Simulation summary

LDA run on orthorhombic Na₂CdBrCl₃ (Amm2, No. 38) finished: energy relative to the composition-weighted average of Na₂CdBr₄ and Na₂CdCl₄ in their Cmmm forms = -5.665 meV per atom
r²SCAN run on Cs2TiSnO4 (Pmmn) finished: closest Ti–O contact distance = 1.79 angstrom, closest Sn–O contact distance = 2.04 angstrom, closest Cs–O contact distance = 3.11 angstrom
r2SCAN+rVV10 shifted to the HSE06 gap run on triclinic C₁₂H₁₉NNiSi (P-1, No. 2) finished: direct optical absorption onset E_onset at 1 μm⁻¹ = 3.96 eV, calculated absorption onset energy minus bandgap = 0.19 eV, direct optical absorption onset E_onset at 10 μm⁻¹ = 4.39 eV, direct contribution to the absorption coefficient at 589 nm = 0.00 per μm, limiting efficiency of a 0.5-micrometre-thick solar cell based on the direct absorption spectrum = 0.1 %
r2SCAN+rVV10 run on Ga2Te2IBr (Cm) finished: average net Bader charge per Ga atom = 0.86 e, average net Bader charge per Te atom = -0.40 e, average net Bader charge per I atom = -0.39 e, average net Bader charge per Br atom = -0.52 e
r²SCAN run on tetragonal Sr₃Au₂O₄ (P4/nmm, No. 129) finished: calculated smallest direct band-gap energy Eg,dir = 1.05 eV
r²SCAN run on Ti4TaNb2 (P-1) finished: atomic volume = 17.6 Å³/atom
r²SCAN run on tetragonal NiIrIn₂ (P4/mmm, No. 123) finished: unscreened intraband plasma energy = 5.11 eV, smallest principal value of unscreened ħω_p = 4.73 eV, ħω of the lowest plasmon = 11.67 eV, plasmonic quality factor −ε1/ε2 at 633 nm = 0.04, solar absorptivity of the opaque material = 43 %, visible light transmittance of a 10 nm film = 36 %
r²SCAN run on C10H14NO5P (P21) finished: r2SCAN Eg w/o SOC = 3.93 eV